compound & symmetry & case & functional & yellowness b* & chroma C* & share of sunlight that a flat surface absorbs [%] & transmittance of daylight through a film 10 nm thick [%] & width of the hyperbolic range of photon energy [eV] & contrast of the reflectance between polarisations at 633 nm [points] \\
\hline
Cu$_2$Si$_2$As$_3$P & Pmn2$_1$, No. 31 & wavelength: 633, thickness: 10 & r2SCAN meta-GGA & -7 & 7 & 61 & 57 & 0.00 & 7 \\